Within r²SCAN with HSE06 band edges, a missing O atom (v(O)) in orthorhombic Ba1 N2 O2 Si2 (space group Pbcn, orthorhombic) (in the growth that favours it most) (remark: further charges may be stable) is found to have a formation energy E_f of the defect with charge +2 for a Fermi level at the top of the valence band of -3.60 eV, a formation energy E_f of the defect with charge +1 for a Fermi level at the top of the valence band of -1.54 eV and a formation energy E_f of the defect with charge 0 for a Fermi level at the top of the valence band of 0.91 eV.
A H interstitial defect (H(i)) in monoclinic Ag2 Cd1 S1 Se3 Si1 (space group Cm, monoclinic) (in the growth that favours it most) was studied in r²SCAN+rVV10 with HSE06 band edges, where its formation energy E_f of the defect with charge +1 for a Fermi level at the top of the valence band equals 0.70 eV and its formation energy E_f of the defect with charge -1 for a Fermi level at the top of the valence band equals 2.79 eV.
Within r²SCAN+rVV10 with HSE06 band edges, a Ni dopant on a Zr site (Ni(Zr)) in rhombohedral In3 Sc3 Se8 Zr1 (space group R-3m, rhombohedral) (in the growth that favours it most) (remark: further charges may be stable) is found to have a formation energy E_f of the defect with charge -2 for a Fermi level at the top of the valence band of 2.16 eV, a formation energy E_f of the defect with charge -3 for a Fermi level at the top of the valence band of 2.71 eV and a formation energy E_f of the defect with charge -4 for a Fermi level at the top of the valence band of 3.33 eV.
A Mg dopant on a Sc site (Mg(Sc)) in thortveitite (scandium disilicate) (in the growth that favours it most) was studied in r²SCAN with HSE06 band edges (remark: further charges may be stable), where its formation energy E_f of the defect with charge 0 for a Fermi level at the top of the valence band equals 1.61 eV and its formation energy E_f of the defect with charge -1 for a Fermi level at the top of the valence band equals 3.15 eV.